DFT results

crystal & space group & theory & magnetic moment per atom [μB per atom] \\
\hline
Rb2CoCrSe4 & Fddd & r2SCAN+rVV10 & 0.00 \\